Values from experiment

compound & method & Sommerfeld coefficient [×10⁻⁴ k_B/K per atom] \\
\hline
Zr70Pd30 (amorphous, metallic glass) & experiment & 5.7 \\
Al70Cu15Ru15 (icosahedral quasicrystal) & experiment & 0.2 \\
Au51Al34Yb15 (icosahedral quasicrystal) & experiment & 7.8 \\
Ni80P14B6 (amorphous, metallic glass) & experiment & 2.9 \\
(Mo0.4Ru0.6)80P20 (amorphous) & experiment & 4.3 \\
Al68Cu17Ru15 (icosahedral quasicrystal, approximate value) & experiment & 0.28 \\
Mo48Ru32B20 (amorphous, metallic glass) & experiment & 2 \\
Ni78P14B8 (amorphous) & experiment & 2.3 \\
Zn50Mg42Y8 (icosahedral quasicrystal (Bergman-type)) & experiment & 0.76 \\
Ni75Al25 (Pm-3m, Cu3Au type, zero field, fit with T^2 ln T spin-fluctuation term) & experiment & 11 \\